Simulation summary

orthorhombic copper arsenide (Cu5As) in Cmmm, No. 65
functional: DFT (r2SCAN)
unit-cell volume (12 atoms): 147.4 Å³